DFT results

Crystal  Symmetry  Functional  Result
(C4H8S2)(C2I2)  C2/m  r2SCAN+D4  cell volume 549.4 Å³; number of formula units Z 2
Zr4AuAg  P4/mmm  PET-OMat-S (machine-learned potential)  cell volume 128.4 Å³; number of atoms in the cell 6; volume per atom 21.40 Å³
SbSeI  Pnma  HSE06+D3  cell volume (Z = 4) 353.9 Å³
AlHg<sub>2</sub>CuTe<sub>4</sub>  I-42m  r2SCAN+rVV10  cell volume 490.1 Å³; number of atoms in the cell 16; volume per atom 30.63 Å³